DFT results

Crystal; Space group; Method; Remark; Maximum zone-center phonon frequency (no LO-TO splitting) [cm^-1]
Ba3O2Te; #164; MACE-MPA-0 (machine-learned potential); without LO-TO splitting; 320